DFT results

MACE-MPA-0+D3(BJ) (machine-learned potential) gives CuCN (R3m) a unit cell volume (hexagonal axes, 9 atoms) of 148.9 Å³ and a volume per atom of 16.55 Å³.

r²SCAN+rVV10 predicts that TlAlCrF₇ (P1̄) has a volume of the conventional unit cell of 253.0 Å³ and a number of formula units Z of 2.

r²SCAN gives Cr4SiSe8 (F-43m) a unit cell volume (Z = 4) of 1129 Å³.

r²SCAN gives Y₂Ti₂O₅Se₂ (I4/mmm) a cell volume of 347.2 Å³ and a number of atoms in the cell of 22.

SevenNet-0 (machine-learned potential) gives Sr₂ZrPbO₆ (P4/mbm) a unit cell volume of 297.5 Å³, a number of formula units Z of 2 and a volume per atom of 14.88 Å³.

MS0 gives YAuPd₄ (F4̄3m) a volume of the unit cell of 408.1 Å³ and a number of atoms in the cell of 24.

HSE06 predicts that NaInO₂ (R3̄m) has a unit cell volume (hexagonal axes, 12 atoms) of 148.7 Å³.

PBEsol gives HoAlSiO (P4/nmm) a volume of the conventional unit cell (8 atoms) of 134.1 Å³.

r²SCAN predicts that CoTaN2 (P63/mmc) has a unit cell volume (Z = 2) of 79.84 Å³.

r²SCAN predicts that Y₃ZrC₂H₄ (P3̄m1) has a conventional cell volume of 129.3 Å³ and a number of formula units Z of 1.

HSE06+D3(BJ) gives NbPt2S5Se (P3m1) a unit-cell volume (9 atoms) of 162.3 Å³.

r²SCAN predicts that RuZn₂H₆ (R3̄) has a unit cell volume (hexagonal axes, Z = 3) of 250.8 Å³ and a volume per atom of 9.290 Å³.